Task: estimate the HSE06 result for the tantalum–calcium complex (TaZr–CaZr) in monoclinic zirconia (remark: the host may rearrange around Ca_Zr–Ta_Zr(+1)).
Answer: net spin moment at charge +1 0 Bohr magnetons

Q: What does SevenNet-0 (machine-learned potential) give for rhombohedral RuPdF₆ (space group R3̄, rhombohedral) (-0.5% biaxial strain in the (0001) plane) (remark: without LO-TO splitting)?
A: The maximum zone-center phonon frequency (no LO-TO splitting) is 500 cm-1.

Task: estimate the AM05 result for orthorhombic Cu₂MgO₃ (space group Pmmn, orthorhombic).
Answer: mean density of states in a window of roughly ±0.4 eV centred on E_F 0.372 states/eV per atom

Task: estimate the r2SCAN result for rhombohedral Co₁₂GdB₆ (space group R3̄m, rhombohedral).
Answer: EFG tensor eigenvalue V_zz for Gd -2.96 ×10²¹ V/m², η_Q(Gd) 0.00, unsigned quadrupole coupling constant (QCC) of Gd 91.0 MHz, Gd NQR frequency ν_NQR (highest line) 45.5 MHz, EFG tensor eigenvalue V_zz for B 0.71 ×10²¹ V/m² and η_Q(B) 0.66

Task: estimate the r2SCAN result for the (101) surface of Sr2Fe2OSe2F2 (space group I4/mmm) (ending in Sr over F, from the bulk band edges).
Answer: surface ionization potential 2.6 eV

Q: What does r2SCAN+rVV10 give for a-(SiO₂)₀.₆₇₉(La₂O₃)₀.₂₁₂(SrO)₀.₁₀₉ (remark: a learned potential made the glass)?
A: The mass per unit volume is 4.267 g/cm^3, the tensile modulus is 71.8 GPa, the mean number of nearest neighbours around a cation is 5.46, the average bond distance is 2.167 angstrom and the formation energy per atom is -3.34 eV/atom.

Q: What does r2SCAN give for Sc2In3YN6 (space group P3m1)?
A: The crystal density is 6.676 g/cm^3, the mean nearest-neighbour distance is 2.316 angstrom, the a is 3.310 angstrom, the c is 15.92 angstrom and the mean distance d_avg of the 6 nearest atoms from the Y site is 2.363 angstrom.

Q: What does HSE06 give for orthorhombic barium zincate (100) (space group Pnma, orthorhombic) (9.0 Å film)?
A: The surface ionization potential is 3.8 eV.

Q: What does r2SCAN give for tetragonal Al₄GaN₂As₃ (space group I4̄m2, tetragonal)?
A: The a is 3.666 angstrom, the c is 25.07 angstrom, the crystal density is 4.243 g/cm^3 and the mean nearest-neighbour distance is 2.163 angstrom.

Task: estimate the r2SCAN+rVV10 result for C24H34N2O10 (space group P-1).
Answer: distance between the nearest hydrogen and oxygen atoms 1.03 angstrom, distance between the nearest hydrogen and nitrogen atoms 1.04 angstrom, distance between the nearest carbon and hydrogen atoms 1.08 angstrom, distance between the nearest carbon and oxygen atoms 1.22 angstrom and distance between the nearest carbon and nitrogen atoms 1.34 angstrom

Task: estimate the r2SCAN result for rhombohedral sodium yttrium sulfide (space group R3̄m, rhombohedral).
Answer: Na root mean square displacement (1D RMSD) at 0 K 0.072 angstrom, Y root mean square displacement (1D RMSD) at 0 K 0.040 angstrom and S root mean square displacement (1D RMSD) at 0 K 0.052 angstrom

Task: estimate the r2SCAN result for orthorhombic AlAg₂SrSi (space group Imm2, orthorhombic).
Answer: interband part of Im ε(ω) at a photon energy of 3 eV 14 and interband part of Im ε(ω) at a photon energy of 5 eV 5.5

Q: What does r2SCAN give for orthorhombic AlAuSc (space group Pnma, orthorhombic)?
A: The unscreened free-carrier plasma energy ħω_p is 3.69 eV, the lowest unscreened intraband plasma energy over electric-field directions is 3.04 eV, the energy of the lowest plasmon mode is 13.53 eV, the solar absorptance of an opaque sample is 45 %, the daylight transmission at 10 nm thickness is 29 % and the energy width ΔE of the hyperbolic window is 0.00 eV.

Task: estimate the r2SCAN result for monoclinic Al₅CuSe₈ (space group C2, monoclinic).
Answer: orientationally averaged static dielectric constant ε(0) 8.4, average polar phonon energy 40 meV and mean phonon frequency 25 meV

Task: estimate the r2SCAN, against HSE06's band edges result for a cobalt dopant on a tin site (CoSn) in cubic tin disulfide (space group Fd3̄m, cubic).
Answer: acceptor transition level relative to the valence band maximum 0.96 eV, depth ΔE of the deepest defect level from the closer of E_c and E_v 0.96 eV, defect PL peak position 0.00 eV and classical capture barrier height in the configuration coordinate diagram 0.00 eV

Task: estimate the r2SCAN+U result for monoclinic Mn₅LaSr₄O₁₃ (space group Pm, monoclinic).
Answer: n-type DOS effective mass 4.8 mₑ, effective conduction band density of states (300 K) 2.6e+20 cm⁻³, ΔE to next CB (same spin) 0.22 eV, effective mass (holes) 2.7 mₑ, hole density-of-states effective mass 6.0 mₑ and VB effective density of states at room temperature 3.7e+20 cm⁻³

Q: What does r2SCAN give for tetragonal copper(I) phosphate (101) (space group I4̄2m, tetragonal) (top layer O, then Cu and, on the other side, top layer Cu, then O)?
A: The mean tensile surface stress averaged over in-plane directions is -1.5 N/m.

Q: What does r2SCAN+U give for CaNi2Fe(PO4)3 (space group Imma)?
A: The average partial charge on calcium by Bader partitioning is 1.72 e, the average partial charge on nickel by Bader partitioning is 1.41 e, the average partial charge on iron by Bader partitioning is 2.04 e, the average partial charge on phosphorus by Bader partitioning is 3.87 e and the average partial charge on oxygen by Bader partitioning is -1.51 e.

Q: What does r2SCAN+rVV10 give for orthorhombic InCaSb (space group Cmcm, orthorhombic)?
A: The reflectance at a wavelength of 450 nm is 51 %, the reflectance at a wavelength of 550 nm is 46 %, the reflectance at a wavelength of 633 nm is 41 % and the reflectance at a wavelength of 650 nm is 41 %.

Task: estimate the r2SCAN+rVV10 result for rhombohedral AgCl₃ (space group R3̄m, rhombohedral).
Answer: calculated E_g (direct) 0.75 eV

Task: estimate the r2SCAN result for CdPtPuO6 (space group P-31c).
Answer: distance between the nearest platinum and oxygen atoms 2.01 angstrom, distance between the nearest plutonium and oxygen atoms 2.08 angstrom and distance between the nearest cadmium and oxygen atoms 2.29 angstrom

Task: estimate the rev-vdW-DF2 result for tetragonal In₂CuAuTe₄ (space group I4̄2m, tetragonal) (remark: without LO-TO splitting).
Answer: maximum zone-center phonon frequency (no LO-TO splitting) 167 cm-1

Task: estimate the r2SCAN+rVV10 result for monoclinic C₁₂H₁₁NO₃S₂ (space group P2₁, monoclinic).
Answer: EFG tensor eigenvalue V_zz for N -11.4 ×10²¹ V/m², η_Q(N) 0.94, unsigned quadrupole coupling constant (QCC) of N 5.62 MHz and N NQR frequency ν_NQR (highest line) 5.53 MHz

Q: What does HSE06 give for Co3S4 (space group Fd-3m) (remark: in its own antiferromagnetic order)?
A: The magnetization M is 0.0 μ_B/atom.

Q: What does r2SCAN give for ThP2O7 (space group Pa-3)?
A: The 6d orbital population per Th atom (occupied states) is 1.3, the band center ε_6d − E_VBM of occupied Th states is -3.44 eV, the 5f orbital population per Th atom (occupied states) is 0.6, the band center ε_5f − E_VBM of occupied Th states is -2.31 eV, the 3p orbital population per P atom (occupied states) is 1.0 and the band center ε_3p − E_VBM of occupied P states is -4.87 eV.

Q: What does r2SCAN give for tetragonal In₄ScY₅ (space group P4/mmm, tetragonal)?
A: The 5p orbital population per In atom (occupied states) is 2.3 and the centre of gravity of the occupied In 5p states with respect to the Fermi energy is -2.09 eV.

Q: What does HSE06 give for orthorhombic In₂Ag₃La (space group Cmmm, orthorhombic)?
A: The formation energy is -0.3 eV/atom.

Task: estimate the r2SCAN result for hexagonal In₃ZnY₈ (space group P6₃mc, hexagonal).
Answer: logarithmic derivative of the magnetic moment with respect to volume 0.56 and modulus of hydrostatic compression 55.2 GPa

In experiments on the interface of GaN with SiO2 (amorphous), the conduction band offset is 3.6 eV (in size, film).
Q: What does r2SCAN with hybrid band edges give for SiO₂ deposited on GaN (remark: a learned potential made the glass; this method failed a lab check: barrier for electrons)?
A: The ΔE_c (SiO₂ relative to GaN) is 3.74 eV.

Q: What does optB88-vdW give for full-Heusler GaTiCo₂?
A: The spin moment of cobalt is 0.61 Bohr magnetons.

Q: What does the RPA on formation and cohesion (on r2SCAN's orbitals) give for orthorhombic MgSr₂P₂ (space group Cmc2₁, orthorhombic)?
A: The cohesive energy in the random-phase approximation is 3.45 eV/atom and the ΔE_f^RPA is -1.22 eV/atom.

Task: estimate the r2SCAN result for monoclinic Al₃Pd₂Y₂ (space group C2/m, monoclinic).
Answer: Y 4d partial density of states at the Fermi level per eV per Y atom 0.94, Pd 4d partial density of states at the Fermi level per eV per Pd atom 0.16 and Al 3p partial density of states at the Fermi level per eV per Al atom 0.42